First-principles data

With r2SCAN+rVV10, we obtain for 1L SnS on an AuAl₂(111) electrode (remark: the sheet didn't stay whole) an unrelaxed work of separation W_sep of 1.21 J/m2, a monolayer–substrate separation of 2.42 Å and a contact work function of 4.45 eV.